DFT results

formula & symmetry & method & abs(C_Q) for Al [MHz] & highest-frequency Al NQR line [MHz] \\
\hline
AlCuPt & Fdd2, #43 & r²SCAN & 4.54 & 1.22 \\